{"formula": "CaLu2C6", "sg": "C2/m", "xc": "DFT (r2SCAN)", "crystal density [g cm⁻³]": 6.34, "crystal binding energy relative to isolated atoms [eV per atom]": 6.52, "D(E_F) [per eV per atom]": 0.173}
{"formula": "CaTiS2", "sg": "R-3m, no. 166", "xc": "DFT (r2SCAN)", "crystal density [g cm⁻³]": 3.27, "decomposition energy ΔE_d (compound minus competing phases) [meV/atom]": 151, "crystal binding energy relative to isolated atoms [eV per atom]": 5.07}
{"formula": "silica", "sg": "P6_3/mmc, no. 194", "experiment": "SiO2 (amorphous, fused quartz fiber): density = 2.2 g/cm³; SiO2 (phase not stated): cohesive energy = 1864.9 kJ/mol (standard enthalpy of atomization)", "xc": "DFT (r2SCAN)", "crystal density [g cm⁻³]": 1.58, "decomposition energy ΔE_d (compound minus competing phases) [meV/atom]": 42, "crystal binding energy relative to isolated atoms [eV per atom]": 6.43}
{"formula": "NdHg6As", "sg": "P4/nmm, no. 129", "xc": "DFT (r2SCAN)", "crystal density [g cm⁻³]": 10.94, "decomposition energy ΔE_d (compound minus competing phases) [meV/atom]": 63, "D(E_F) [per eV per atom]": 0.28}
{"formula": "Cs2Pt2Bi2I", "sg": "I4/mmm, no. 139", "xc": "r²SCAN+rVV10", "crystal density [g cm⁻³]": 7.94, "decomposition energy ΔE_d (compound minus competing phases) [meV/atom]": 77, "crystal binding energy relative to isolated atoms [eV per atom]": 3.61, "D(E_F) [per eV per atom]": 0.31}
{"formula": "LiFe2P2", "sg": "I4/mmm, no. 139", "xc": "DFT (r2SCAN)", "crystal density [g cm⁻³]": 4.76, "decomposition energy ΔE_d (compound minus competing phases) [meV/atom]": 66, "crystal binding energy relative to isolated atoms [eV per atom]": 4.01, "D(E_F) [per eV per atom]": 0.33}
{"formula": "KCeNi2As2", "sg": "P-3m1", "xc": "DFT (r2SCAN)", "crystal density [g cm⁻³]": 5.79, "decomposition energy ΔE_d (compound minus competing phases) [meV/atom]": 39, "crystal binding energy relative to isolated atoms [eV per atom]": 4.08, "D(E_F) [per eV per atom]": 0.45}
{"formula": "FeIn2O4", "sg": "I41/amd", "xc": "r²SCAN+U", "crystal density [g cm⁻³]": 6.38, "decomposition energy ΔE_d (compound minus competing phases) [meV/atom]": 36}
{"formula": "LiMgPdCd", "sg": "F-43m, no. 216", "xc": "DFT-PBEsol", "crystal density [g cm⁻³]": 6.286, "average nearest-neighbour interatomic distance [Å]": 2.779, "unit cell dimension a [Å]": 6.417, "Cd-site bond length averaged over the 8 nearest neighbours [Å]": 2.779}
{"formula": "YZnGa", "sg": "P63mc", "xc": "DFT (r2SCAN)", "crystal density [g cm⁻³]": 6.21, "crystal binding energy relative to isolated atoms [eV per atom]": 3.49, "D(E_F) [per eV per atom]": 0.12}
{"formula": "Ti2CCl2", "sg": "P-3m1", "xc": "DFT (r2SCAN)", "crystal density [g cm⁻³]": 3.70, "decomposition energy ΔE_d (compound minus competing phases) [meV/atom]": -96, "crystal binding energy relative to isolated atoms [eV per atom]": 5.52, "D(E_F) [per eV per atom]": 0.31}
{"formula": "cubic perovskite SrNbO3", "xc": "DFT (r2SCAN)", "crystal density [g cm⁻³]": 5.76, "decomposition energy ΔE_d (compound minus competing phases) [meV/atom]": 4, "crystal binding energy relative to isolated atoms [eV per atom]": 6.44, "D(E_F) [per eV per atom]": 0.24}